When Sc3YO6 (#11) is calculated with diffusion Monte Carlo on cohesion (with LDA's fixed nodes, against r²SCAN), the cohesive energy correction ΔE_coh from diffusion quantum Monte Carlo is -0.03 eV atom⁻¹.
When K2S3 (#36) is calculated with diffusion Monte Carlo on cohesion (with LDA's fixed nodes, against r²SCAN), the cohesive energy correction ΔE_coh from diffusion quantum Monte Carlo is -0.02 eV atom⁻¹.